First-principles data

BiIn₃Te₂ in P-3m1, no. 164, spin-orbit: if heavy
functional: the bands' velocities (r²SCAN, with PBEsol's spin-orbit correction)
ħω_p (r2SCAN, incl. any SOC correction): 4.48 eV